InCd6Sb4I3 in I-4m2
functional: Boltzmann equation in r2SCAN+rVV10
share of the lattice thermal conductivity that is tunnelling between modes at 300 K by the Boltzmann equation in r2SCAN: 13.00 %
ratio of the best direction's lattice thermal conductivity to the worst's at 300 K by the Boltzmann equation in r2SCAN: 1.75
lattice thermal conductivity in its worst direction at 300 K by the Boltzmann equation in r2SCAN: 0.57 W/(m K)
mean width of the phonons, as a share of their frequency, at 300 K by the Boltzmann equation in r2SCAN: 5.60 %
mean lattice thermal conductivity in r2SCAN with dispersion forces at 300 K: 0.86 W/(m K)

K2AuHgC8 in P-6m2
functional: DFT (r2SCAN)
net moment: 0.00 μB per atom

AlGa3Ni4Y2 in P-4m2
functional: DFT (r2SCAN)
resistivity times mean free path along worst axis: 18.5 ×10⁻¹⁶ Ω m²

KMgAlAs2 in Cccm
functional: hybrid DFT (HSE06)
calculated least direct gap: 2.30 eV
density: 3.08 g/cm³
energy above competing phases: -17 meV/atom

NaW2O2Br6 in Imm2
functional: r2SCAN+U+rVV10
states at the Fermi level: 0.098 per eV per atom

diamond (carbon), Be_C-Si_C
functional: hybrid DFT (HSE06)
remark: shallow levels aren't counted
highest stable charge: 0 e
lowest stable charge: -2 e

Hf4MgN5 (001) in I4/m
functional: DFT (r2SCAN)
work function: 1.84 eV

Y2PdGa in P4/mmm, (110) surface, 4.9 Å film
functional: DFT (r2SCAN)
remark: doubtful
density of states within about 0.2 eV of the Fermi level: 1.118 states/eV per atom